DFT results

Ca2GeN [Cmcm] by r2SCAN meta-GGA => hyperbolic bandwidth 2.15 eV, average imaginary part of the interband relative permittivity (800–2500 nm) 7.2
Ba6As2PO [P2_1/c] by r2SCAN+rVV10 => net magnetic moment μ 0.10 μB per atom
Ag7Zn2GaSn2 [Cmmm] by r2SCAN meta-GGA => N(E_F) 0.32 per eV per atom
Zr6NbRh2 [C2/m] by r2SCAN meta-GGA => bare Drude plasma energy 2.93 eV, minimum Drude plasma frequency over polarization directions 2.70 eV, lowest plasmon excitation energy 17.17 eV, −ε_1/ε_2 at 633 nm 0.18, solar absorptance α_s (opaque) 37 %, fraction of daylight transmitted by a 10-nm-thick film 20 %